DFT results

Ca4In2N (I41/amd) by DFT (r2SCAN) => magnitude of CQ(N) 0.444 MHz, highest-frequency N NQR line 0.333 MHz
tetragonal SrMnFeC2 (I-4m2, No. 119) by DFT (r2SCAN) => magnitude of CQ(Mn) 69.0 MHz, highest-frequency Mn NQR line 20.7 MHz, Vzz(Fe) 4.91 ×10²¹ V/m², ηQ(Fe) 0.00, Vzz(C) 2.00 ×10²¹ V/m², ηQ(C) 0.43
tetragonal K2CaMgSb2 (P-4m2, No. 115) by r²SCAN+rVV10 => magnitude of CQ(Ca) 0.496 MHz, highest-frequency Ca NQR line 0.106 MHz, Vzz(Mg) 0.66 ×10²¹ V/m², ηQ(Mg) 0.00, magnitude of CQ(Mg) 3.17 MHz, highest-frequency Mg NQR line 0.952 MHz
cubic Ta3Cr3N (Fd-3m, No. 227) by DFT (r2SCAN) => magnitude of CQ(N) 0.252 MHz, highest-frequency N NQR line 0.189 MHz
monoclinic Sr2Pd2Sn3 (C2/m, No. 12) by DFT (r2SCAN) => magnitude of CQ(Pd) 48.8 MHz, highest-frequency Pd NQR line 13.9 MHz
tetragonal Sc4BBi2 (I4/mmm, No. 139) by DFT (r2SCAN) => magnitude of CQ(Bi) 166 MHz, highest-frequency Bi NQR line 27.6 MHz
orthorhombic Ca(AsF6)(BF4) (Pnma, No. 62) by DFT (r2SCAN) => magnitude of CQ(B) 0.061 MHz, highest-frequency B NQR line 0.032 MHz, Vzz(As) -4.22 ×10²¹ V/m², ηQ(As) 0.02, magnitude of CQ(As) 31.7 MHz, highest-frequency As NQR line 15.9 MHz
hexagonal SrPdGa (P6_3/mmc, No. 194) by DFT (r2SCAN) => magnitude of CQ(Pd) 94.1 MHz, highest-frequency Pd NQR line 28.2 MHz, Vzz(Ga) 10.7 ×10²¹ V/m², ηQ(Ga) 0.00, magnitude of CQ(Ga) 44.1 MHz, highest-frequency Ga NQR line 22.0 MHz
hexagonal HfIrGe (P-62m, No. 189) by DFT (r2SCAN) => magnitude of CQ(Ge) 13.0 MHz, highest-frequency Ge NQR line 2.17 MHz
orthorhombic Ti2NbGa3 (Cmmm, No. 65) by DFT (r2SCAN) => magnitude of CQ(Nb) 35.3 MHz, highest-frequency Nb NQR line 5.88 MHz
orthorhombic NiRuIr (Ama2, No. 40) by DFT (r2SCAN) => magnitude of CQ(Ru) 21.8 MHz, highest-frequency Ru NQR line 6.24 MHz
orthorhombic RbGaSnTe3 (Cmcm, No. 63) by r²SCAN+rVV10 => magnitude of CQ(Ga) 21.8 MHz, highest-frequency Ga NQR line 11.2 MHz, Vzz(Sn) 0.95 ×10²¹ V/m², ηQ(Sn) 0.81